Calculated properties

- Ni2RhZn4 (I4/mmm): r²SCAN maximum ρλ over the transport axes 18.7 ×10⁻¹⁶ Ω m²